Simulation summary

According to rVV10, Ca1 N1 O2 Ta1 (space group #26) has a conventional cell volume of 252.4 Å³ and a number of atoms in the cell of 20.

According to r2SCAN, Pd1 Rh1 Te1 (space group #62) has a conventional cell volume (Z = 4) of 218.9 Å³.

At the rev-vdW-DF2 level, SiI3 (space group R-3) shows a conventional cell volume (hexagonal axes, Z = 6) of 978.6 Å³.

According to vdW-DF-C09, K2MgCdBi2 (space group P-4m2) has a conventional cell volume of 193.3 Å³ and a number of formula units Z of 1.

At the LDA level, Ag1 Cl2 Cu1 (space group #115) shows a conventional cell volume (Z = 1) of 83.17 Å³.

According to HSE06, As1 S2 Sc3 (space group #12) has a conventional cell volume of 221.0 Å³ and a number of formula units Z of 2.

At the r2SCAN level, Au3 Rb1 Tl5 (space group #191) shows a conventional cell volume of 263.7 Å³ and a number of atoms in the cell of 9.

According to r2SCAN, Mo5 Ta3 (space group #69) has a conventional cell volume (Z = 4) of 524.6 Å³ and a volume per atom of 16.39 Å³.